r2SCAN predicts that beta-B2O3 (Cmc21) (at 300 K) has a single-grain lattice thermal conductivity κl (a axis, 100 nm grain) of 52 W/mK, a κL along b in a single 100 nm grain of 40 W/mK and a c-axis lattice thermal conductivity of a single 100 nm grain of 44 W/mK.
r2SCAN gives CdBeO2 (#33) (at 600 K) a single-grain lattice thermal conductivity κl (a axis, 100 nm grain) of 2.7 W/mK, a κL along b in a single 100 nm grain of 3.2 W/mK and a c-axis lattice thermal conductivity of a single 100 nm grain of 3.2 W/mK.
r2SCAN predicts that Be2SnSiAs4 (#82) (at 600 K) has a single-grain lattice thermal conductivity κl (a axis, 100 nm grain) of 7.2 W/mK, a κL along b in a single 100 nm grain of 7.2 W/mK and a c-axis lattice thermal conductivity of a single 100 nm grain of 5.7 W/mK.
r2SCAN predicts that gamma-LiAlSiO4 (at 600 K) has a single-grain lattice thermal conductivity κl (a axis, 100 nm grain) of 3.0 W/mK, a κL along b in a single 100 nm grain of 3.9 W/mK and a c-axis lattice thermal conductivity of a single 100 nm grain of 3.1 W/mK.
r²SCAN+rVV10 predicts that CuAlSnSe4 (#82) (at 600 K) has a single-grain lattice thermal conductivity κl (a axis, 100 nm grain) of 1.4 W/mK, a κL along b in a single 100 nm grain of 1.4 W/mK and a c-axis lattice thermal conductivity of a single 100 nm grain of 1.7 W/mK.
r²SCAN+U gives NiCo2SiO4 (#8) (at 300 K) a single-grain lattice thermal conductivity κl (a axis, 100 nm grain) of 4.5 W/mK, a κL along b in a single 100 nm grain of 7.1 W/mK and a c-axis lattice thermal conductivity of a single 100 nm grain of 4.4 W/mK.
r2SCAN predicts that Cu6GeNbS8 (P63mc) (at 300 K) (remark: metallic, and in good metals electrons carry most of the heat; the lattice part leaves out scattering by electrons, so may be too high) has a single-grain lattice thermal conductivity κl (a axis, 100 nm grain) of 2.1 W/mK, a κL along b in a single 100 nm grain of 2.1 W/mK and a c-axis lattice thermal conductivity of a single 100 nm grain of 1.9 W/mK.
r²SCAN+U gives Mn3V2O8 (Cmce) (at 300 K) a single-grain lattice thermal conductivity κl (a axis, 100 nm grain) of 3.0 W/mK, a κL along b in a single 100 nm grain of 2.5 W/mK and a c-axis lattice thermal conductivity of a single 100 nm grain of 3.0 W/mK.
r²SCAN+rVV10 gives Ca4SbNTe (Cmcm) (at 300 K) a single-grain lattice thermal conductivity κl (a axis, 100 nm grain) of 3.2 W/mK, a κL along b in a single 100 nm grain of 1.3 W/mK and a c-axis lattice thermal conductivity of a single 100 nm grain of 3.3 W/mK.
r2SCAN gives CaBi2HfO6 (R3) (at 300 K) a single-grain lattice thermal conductivity κl (a axis, 100 nm grain) of 1.6 W/mK, a κL along b in a single 100 nm grain of 1.6 W/mK and a c-axis lattice thermal conductivity of a single 100 nm grain of 1.5 W/mK.
r2SCAN gives Mg3HgS4 (Pmn21) (at 300 K) a single-grain lattice thermal conductivity κl (a axis, 100 nm grain) of 2.6 W/mK, a κL along b in a single 100 nm grain of 1.8 W/mK and a c-axis lattice thermal conductivity of a single 100 nm grain of 2.8 W/mK.
r2SCAN predicts that NdGaO3 (Pnma) (at 600 K) has a single-grain lattice thermal conductivity κl (a axis, 100 nm grain) of 2.5 W/mK, a κL along b in a single 100 nm grain of 2.9 W/mK and a c-axis lattice thermal conductivity of a single 100 nm grain of 2.8 W/mK.